Computed values

compound  space group  theory  remark  total spin moment per formula unit [μB]
tetragonal Sc$_5$Co$_4$Sn  P4/mmm  r2SCAN  doubtful: it relaxed to a cell whose proportions differ from the given one's by over 8%  1.70
orthorhombic BaPb(CO$_3$)$_2$  Pmn2$_1$  r2SCAN  -  0.00
orthorhombic LiMgSCl  Pmc2$_1$  r2SCAN  -  0.00
rhombohedral MnNiAl$_2$  R$\bar{3}$m  r2SCAN  the magnetic order is undecided  0.00
orthorhombic Cr$_2$Ti$_3$CN$_4$  Immm  r2SCAN  -  0.00
monoclinic Na$_2$MoReO$_6$  P2$_1$/c  r2SCAN+U  -  0.00
Mg2Ru3O8  C2/m  r2SCAN  doubtful: two programs disagree under PBEsol; other calculations of this phase find no net moment  4.00
orthorhombic KVHCl$_2$  Cmcm  r2SCAN+U+rVV10  -  0.00
orthorhombic Sr$_4$SnO$_6$  Cmce  r2SCAN  -  0.00
CeFeO$_3$ orthoferrite  -  r2SCAN+U  -  0.00
monoclinic CuInO  Cc  r2SCAN  -  0.00
hexagonal Mn$_3$Fe$_3$BP$_2$  P$\bar{6}$2m  r2SCAN  -  14.45